Calculated properties

1. C<sub>14</sub>H<sub>8</sub>AgP<sub>6</sub>O<sub>2</sub> (P-1), at 3 GPa: HSE06+D3(BJ) density of states within about 0.4 eV of the Fermi level 0.080 states/eV per atom
2. zeta-Mn<sub>2</sub>N: r2SCAN shear modulus 86 GPa, Young's modulus 205 GPa
3. BaPd<sub>2</sub>Zn<sub>2</sub> (I4/mmm): r2SCAN interband ε2 (3 eV) 7.8, interband ε2 (5 eV) 4.7
4. Li<sub>2</sub>ThBi<sub>2</sub> (P-3m1): PBEsol hole mass (harmonic mean over directions) 0.270 m_e, shear modulus (Hill average) 21.80 GPa, Young's modulus (Hill average) 55.21 GPa, elastic constant C11 75.95 GPa, elastic constant C12 21.17 GPa
5. amorphous Nd0.9Hf0.1O1.55 on GaN: r²SCAN with hybrid band edges (remark: a learned potential made the glass; this method failed a lab check: barrier for electrons; 4f levels left out) electron barrier 1.78 eV
6. MgRu<sub>2</sub>Al<sub>2</sub> (P4/mbm): r2SCAN plasma frequency 2.60 eV, rms Fermi velocity 3.55 ×10⁵ m/s, resistivity times mean free path 27.9 ×10⁻¹⁶ Ω m², lowest plasma frequency 2.22 eV, highest plasma frequency 2.77 eV, resistivity times mean free path along best axis 25.4 ×10⁻¹⁶ Ω m²
7. Ag<sub>2</sub>ZnGeTe<sub>4</sub> (I-4), (110) surface, top layer Te, then AgZn, from the bulk band edges: r²SCAN+rVV10 surface electron affinity 5.2 eV
8. SrMgAgBi (F-43m): PET-OMAD-S (machine-learned potential) (remark: without LO-TO splitting) highest zone-center phonon 147 cm-1
9. Ca<sub>3</sub>(SeO<sub>4</sub>)(TeO<sub>3</sub>)<sub>2</sub> (P2<sub>1</sub>): r2SCAN field gradient Vzz (Se) -0.66 ×10²¹ V/m², field gradient's asymmetry (Se) 0.38
10. FeIn2AlO6 (R3): r²SCAN+U mean on site force constant (Fe) 245 N/m, mean on site force constant (In) 274 N/m, mean on site force constant (Al) 264 N/m, mean on site force constant (O) 212 N/m
11. PdSb2 (Pnnm), +2.4% uniaxial strain along [010], other dimensions held: PET-OMAD-S (machine-learned potential) (remark: without LO-TO splitting) highest zone-center phonon 190 cm-1
12. Al<sub>3</sub>RhC<sub>3</sub> (R-3m), random substitutional alloy: r2SCAN (remark: The cell didn't keep the structure that is given, since its atoms moved up to 1.4 Å from their sites, so its values are those of a distorted form) volume 12 Å³/atom